{"compound": "Y2HfRh3", "space_group": "P-3m1", "method": "r2SCAN meta-GGA", "cell volume V [Å³]": 114.0, "number of formula units Z": 1, "volume per atom [Å³]": 19.00}
{"compound": "B20 PtAl", "space_group": "P213", "method": "revPBE", "unit cell volume (Z = 4) [Å³]": 120.3}
{"compound": "TaTiC2", "space_group": "P4/mmm", "method": "MACE-MPA-0 (machine-learned potential)", "cell volume V [Å³]": 42.69, "number of formula units Z": 1}
{"compound": "C4H10Te", "space_group": "#1", "method": "PET-OMat-S+D3(BJ) (machine-learned potential)", "unit cell volume (Z = 2) [Å³]": 293.6}
{"compound": "AgMgInSe3", "space_group": "#8", "method": "PET-OMat-S (machine-learned potential)", "conventional cell volume [Å³]": 340.0, "number of formula units Z": 2}
{"compound": "EuTi4Fe8", "space_group": "#139", "method": "PBE+U", "volume of the unit cell [Å³]": 366.3, "number of atoms in the cell": 26, "volume per atom [Å³]": 14.09}
{"compound": "MgBeSi2P4", "space_group": "#5", "method": "r2SCAN+rVV10", "volume of the conventional unit cell [Å³]": 594.9, "number of atoms in the cell": 32}
{"compound": "Be3TeSe2", "space_group": "P61", "method": "r2SCAN+rVV10", "volume of the conventional unit cell (36 atoms) [Å³]": 675.7}
{"compound": "Li2SiS3", "space_group": "#9", "method": "LC-ωPBE", "unit cell volume (24 atoms) [Å³]": 456.7, "volume per atom [Å³]": 19.03}
{"compound": "B2 caesium iodide", "method": "r2SCAN meta-GGA", "unit cell volume (Z = 1) [Å³]": 98.21}
{"compound": "CoNi2B3", "space_group": "#12", "method": "MACE-MPA-0 (machine-learned potential)", "unit cell volume [Å³]": 189.7, "number of atoms in the cell": 24}
{"compound": "GaAl3InSb5", "space_group": "#8", "method": "PET-OMAD-S (machine-learned potential)", "unit cell volume (20 atoms) [Å³]": 600.0}
{"compound": "WAlN2", "space_group": "#156", "method": "DFT (PBE)", "volume of the conventional unit cell [Å³]": 45.20, "number of formula units Z": 1, "volume per atom [Å³]": 11.30}
{"compound": "L12 TaIr3", "space_group": "Pm-3m", "method": "DFT (PBEsol)", "unit cell volume (Z = 1) [Å³]": 58.55}
{"compound": "Cu4WO5", "space_group": "#129", "method": "r2SCAN meta-GGA", "volume of the unit cell [Å³]": 278.2, "number of formula units Z": 2}
{"compound": "V3Si2O8", "space_group": "Pc", "method": "r2SCAN+U", "volume of the unit cell (26 atoms) [Å³]": 263.1}
{"compound": "WSSe", "space_group": "#160", "method": "GFN1-xTB (tight binding)", "unit-cell volume (hexagonal axes) [Å³]": 157.8, "number of formula units Z": 3}
{"compound": "Ga4SbP3", "space_group": "#215", "method": "DFT-LDA", "unit-cell volume [Å³]": 172.0, "number of formula units Z": 1}
{"compound": "MgYCu4", "space_group": "#216", "method": "r2SCAN-L", "unit cell volume (Z = 4) [Å³]": 373.1, "volume per atom [Å³]": 15.55}
{"compound": "LiCdTi2Al2Ga2", "space_group": "Fmm2", "method": "MACE-MPA-0 (machine-learned potential)", "unit-cell volume (64 atoms) [Å³]": 1029}
{"compound": "TiCo4Al3", "space_group": "#139", "method": "r2SCAN meta-GGA", "cell volume V (Z = 2) [Å³]": 189.6}
{"compound": "LaLuN2", "space_group": "#123", "method": "rSCAN", "volume of the conventional unit cell (4 atoms) [Å³]": 64.10, "volume per atom [Å³]": 16.03}
{"compound": "In2C3N6", "space_group": "#167", "method": "PET-MAD-S 1.6 (machine-learned potential)", "volume of the unit cell (hexagonal axes, 66 atoms) [Å³]": 919.1}
{"compound": "Ba3Si2B6O16", "space_group": "#2", "method": "r2SCAN+rVV10", "unit-cell volume [Å³]": 305.4, "number of atoms in the cell": 27}
{"compound": "AlWO4", "space_group": "#109", "method": "r2SCAN meta-GGA", "conventional cell volume [Å³]": 241.0, "number of formula units Z": 4}
{"compound": "Ru2NiAl3", "space_group": "#123", "method": "PET-OMat-S (machine-learned potential)", "unit-cell volume (Z = 1) [Å³]": 78.66}
{"compound": "VTaS4", "space_group": "#2", "method": "r2SCAN meta-GGA", "unit cell volume [Å³]": 442.5, "number of formula units Z": 4}
{"compound": "CaBeO2", "space_group": "#152", "method": "r2SCAN meta-GGA", "conventional cell volume [Å³]": 125.8, "number of formula units Z": 3}
{"compound": "La2YRhO6", "space_group": "#31", "method": "r2SCAN meta-GGA", "unit-cell volume [Å³]": 1105, "number of formula units Z": 8, "volume per atom [Å³]": 13.81}
{"compound": "Al3BO6", "space_group": "Pnma", "method": "r2SCAN+rVV10", "unit cell volume (40 atoms) [Å³]": 328.8}
{"compound": "Zr2Si2AsTe", "space_group": "#99", "method": "r2SCAN meta-GGA", "unit cell volume [Å³]": 117.5, "number of atoms in the cell": 6, "volume per atom [Å³]": 19.59}
{"compound": "Y3CNF2", "space_group": "#160", "method": "r2SCAN meta-GGA", "unit cell volume (hexagonal axes, Z = 3) [Å³]": 310.0}